Within r2SCAN meta-GGA, cubic MgTaCoRu (F-43m, #216) is found to have an elastic constant (C11) of 309 GPa, an elastic constant (C12) of 112 GPa and an elastic constant (C44) of 105 GPa.
Within r2SCAN+rVV10, triclinic C10H7N3O (P-1, #2) is found to have a nearest neighbours (H–N) of 1.02 Å, a nearest neighbours (C–H) of 1.08 Å, a nearest neighbours (C–N) of 1.16 Å, a nearest neighbours (C–O) of 1.35 Å and a nearest neighbours (C–C) of 1.39 Å.
Within HSE06 hybrid DFT, tetragonal Zr2Ti2BiSb (I4mm, #107) is found to have a volume of 20.9 Å³ per atom.
MgHgZn2S4 (I-42m) was studied in r2SCAN meta-GGA (remark: signs depend on the cell's orientation), where its second-harmonic coefficient (d14) equals 16.0 pm/V.
Within r2SCAN meta-GGA, AuCd-type MoPt (+1% [001] uniaxial strain) is found to have a lowest optical phonon at the zone centre (negative if imaginary) of 93.43 cm⁻¹.
Cu2Sb-type MnAlGe (P4/nmm) (+1% uniaxial strain along [001]) was studied in r2SCAN meta-GGA, where its net moment equals 0.79 μB per atom. In experiments on unstrained MnAlGe (Cu2Sb type, P4/nmm), the saturation moment per atom is 0.567 μB.
Within r2SCAN meta-GGA, orthorhombic Ba2Ag3Zn (Fmmm, #69) is found to have a field gradient Vzz (Zn) of 5.55 ×10²¹ V/m², a field gradient's asymmetry (Zn) of 0.12, a quadrupole coupling size (Zn) of 16.4 MHz and a highest NQR line (Zn) of 4.90 MHz.
Within r2SCAN + SOC, holes in orthorhombic BiSbO3 (Pnnm, #58) is found to have a Seebeck coefficient at 600 K (doping 1e+18 per cm³) of 789 μV/K, a Seebeck coefficient at 600 K (doping 1e+19 per cm³) of 591 μV/K, a Seebeck coefficient at 600 K (doping 1e+20 per cm³) of 393 μV/K and a Seebeck coefficient at 600 K (doping 1e+21 per cm³) of 204 μV/K.
cubic Ni2CoSn (F-43m, #216) was studied in r2SCAN meta-GGA, where its energy of formation equals 0.02 eV per atom.
orthorhombic Ru2IrO5 (Pmn21, #31) was studied in r2SCAN meta-GGA, where its density equals 9.09 g/cm³, its energy above competing phases equals 53 meV/atom, its cohesive energy equals 5.27 eV/atom and its states at Fermi level equals 0.43 per eV per atom.
Within r2SCAN+rVV10, the monoclinic TaSb2(20-1)/tetragonal AgGaTe2(110) interface is found to have a shortest distance across of 2.75 Å and an interface dipole of 0.13 eV.
Within HSE06 hybrid DFT, electrons in cubic HoRh3C (Pm-3m, #221) is found to have a Seebeck coefficient at 900 K (doping 1e+18 per cm³) of 36 μV/K, a Seebeck coefficient at 900 K (doping 1e+19 per cm³) of 36 μV/K, a Seebeck coefficient at 900 K (doping 1e+20 per cm³) of 28 μV/K and a Seebeck coefficient at 900 K (doping 1e+21 per cm³) of -18 μV/K.
Ta3Nb5 (P4/mmm) was studied in r2SCAN meta-GGA, where its elastic constant (C11) equals 259 GPa, its elastic constant (C12) equals 147 GPa, its elastic constant (C13) equals 146 GPa, its elastic constant (C33) equals 260 GPa, its elastic constant (C44) equals 32.2 GPa and its elastic constant (C66) equals 35.4 GPa.
A (10-10) film of La3RuIn (about 13 Å thick (on the ordered crystal's own axes), with Lu for the outermost La) was studied in HSE06 hybrid DFT, where its theoretical band gap equals 0.00 eV.
Within r2SCAN meta-GGA, the (1 1 1) surface of orthorhombic WMo2B2 (Cmmm, #65) is found to have a work function of 4.86 eV.
Within r2SCAN+rVV10 with HSE06 band edges, substitutional neodymium on the mercury site (NdHg) in orthorhombic HgCd2S3 (Cmc21, #36) (defect formation energy minimized over growth conditions) is found to have a formation energy with Fermi level at valence band top (charge +1) of -0.06 eV and a formation energy with Fermi level at valence band top (charge 0) of 1.53 eV.
tetragonal La2Y2Sn2O (I4/mmm, #139) was studied in r2SCAN meta-GGA, where its sizes of spin moments (with spin-orbit coupling, La) equals 0.20 μB and its net spin moment (with spin-orbit coupling) equals 1.69 μB per formula unit.
orthorhombic CaSe3 (Cmcm, #63) was studied in r2SCAN meta-GGA, where its density equals 4.231 g/cm³, its mean distance to the nearest neighbour equals 2.540 Å, its lattice constant a equals 8.238 Å, its lattice constant b equals 9.568 Å, its lattice constant c equals 5.517 Å and its mean distance from Ca to its 10 nearest neighbours equals 3.198 Å.
rhombohedral Rb2K2BeAs2 (R-3m, #166) was studied in PET-OMAD-S (machine-learned potential), where its energy of formation equals -0.37 eV per atom.
triclinic Li2MnCrF6 (P1, #1) was studied in r2SCAN+U, where its energy of formation equals -2.94 eV per atom.
Within r2SCAN+rVV10 with HSE06 band edges, orthorhombic InOF(100) grown on cubic SiGe(110) is found to have a valence offset (film less substrate) of -3.51 eV and a conduction offset (film less substrate) of -1.37 eV.
VMo2Cr (Fm-3m) was studied in r2SCAN meta-GGA, where its mean Bader charge (V) equals 0.66 e, its mean Bader charge (Mo) equals -0.40 e and its mean Bader charge (Cr) equals 0.13 e.
cubic LaScAgZn (F-43m, #216) was studied in r2SCAN meta-GGA, where its shear modulus equals 19.7 GPa, its Young's modulus equals 53.7 GPa, its Poisson ratio equals 0.36, its density equals 6.30 g/cm³, its hydrostatic bulk modulus equals 64.5 GPa and its universal anisotropy index equals 0.06.
Within r2SCAN meta-GGA, Sc2AlGe2 (C2/m) is found to have an interband ε2 (0.5 eV) of 56, an interband ε2 (0.75 eV) of 40, an interband ε2 (1 eV) of 28, an interband ε2 (1.25 eV) of 28, an interband ε2 (1.5 eV) of 27 and an interband ε2 (2 eV) of 20.